Computed values

| Formula | Space group | System | Method | Remark | Result |
|---|---|---|---|---|---|
| ZnCu2SiTe2S2 | C2 | N atom occupying a S lattice site | r²SCAN with HSE06 band edges | - | transition level above valence band (0/-1) 0.22 eV; transition level below conduction band (0/-1) 1.56 eV |
| LuNaS2 | R-3m | Ni atom occupying a Lu lattice site | HSE06 hybrid DFT | - | transition level above valence band (+1/0) 0.33 eV; transition level below conduction band (+1/0) 2.94 eV; transition level above valence band (0/-1) 0.61 eV; transition level below conduction band (0/-1) 2.67 eV; transition level above valence band (-1/-2) 3.04 eV; transition level below conduction band (-1/-2) 0.24 eV |
| K2LiAlH6 | R-3m | Li vacancy | r²SCAN with HSE06 band edges | further charges may be stable | transition level above valence band (+1/-1) 1.59 eV; transition level below conduction band (+1/-1) 2.09 eV |
| Ga4SiO8 | C2/m | interstitial O | r²SCAN with HSE06 band edges | - | transition level above valence band (+1/0) 1.80 eV; transition level below conduction band (+1/0) 2.79 eV; transition level above valence band (0/-2) 2.12 eV; transition level below conduction band (0/-2) 2.48 eV |